Simulation summary

- NaTiO2 (C2/m): r²SCAN+U net magnetization 0.0 μB/atom
- Sr6Ag2S (P21/c): r2SCAN meta-GGA shortest Sr–S distance 2.95 Å, shortest Sr–Ag distance 3.26 Å
- Ca2BiI (R-3m), on the lattice of Sr2BiI: GGA-PBEsol bulk modulus K 14 GPa
- Mg4Pd2Au3 (C2/m): r2SCAN meta-GGA ωp 6.42 eV, root mean square (RMS) electron velocity on the Fermi surface 10.3 ×10⁵ m/s, product of resistivity and mean free path 12.7 ×10⁻¹⁶ Ω m², smallest intraband plasma frequency 5.89 eV, maximum Drude plasma frequency 7.06 eV, ρλ along the most favorable axis 10.7 ×10⁻¹⁶ Ω m²
- Ni5CuZn3 (P-62m): r2SCAN meta-GGA average QTAIM atomic volume of Ni 11.6 Å3, average QTAIM atomic volume of Cu 11.3 Å3, average QTAIM atomic volume of Zn 11.1 Å3
- Ba2Rh3Bi4 (Fmmm): r²SCAN+rVV10 density of states at the Fermi level with spin-orbit coupling 0.52 per eV per atom
- beta-PbO (Pbcm), O vacancy: r²SCAN+rVV10 with HSE06 band edges (remark: further charges may be stable) (2+/0) transition level above the valence band 1.91 eV, (2+/0) transition level below the conduction band 1.05 eV
- CuBC4N4 (copper(I) tetracyanoborate) (P-43m), (2 1 1) surface plane, top layer N, then C (out of 3 C) and N and, on the other side, top layer 2 N, then 2 C (out of 3 C), CuBCN and 2 N: r2SCAN meta-GGA mean surface energy γ 0.38 J m⁻², occupied surface-state energy relative to the VBM 0.24 eV, onset of empty surface states below the bulk CB edge 0.44 eV, tensile surface stress averaged over both faces and all in-plane directions -0.2 N/m
- monoclinic molybdenum dioxide (010)/cubic strontium titanate (100) stack: r²SCAN+rVV10 shortest nearest-neighbour distance across the interface 1.87 Å, interface dipole Δ 2.05 eV
- Zr2SiGeO8 (I-4m2): r2SCAN meta-GGA mean atomic volume 11 A^3/atom
- β′-MoO3 (P21/c), temperature: 300: r2SCAN meta-GGA lattice thermal conductivity along the most conductive direction at 300 K (BTE, r2SCAN) 7.41 W/(m·K), r2SCAN-BTE orientationally averaged lattice thermal conductivity at 300 K in the isotopically pure limit 4.67 W/(m·K), four-phonon scattering rate of heat-carrying phonons normalized to their total rate at 300 K (Boltzmann equation, r2SCAN functional) 10.5 %, cutoff MFP giving half of the total lattice thermal conductivity at 300 K by the BTE with the r2SCAN meta-GGA 9.0 nm, κL along a at 300 K (BTE, r2SCAN) 7.41 W/(m·K), lattice thermal cond. κ_latt ∥ b (T = 300 K, r2SCAN, Boltzmann eq.) 3.48 W/(m·K)
- KNaMg2As2 (P4mm): HSE06 hybrid DFT calculated VBM–CBM gap 1.7 eV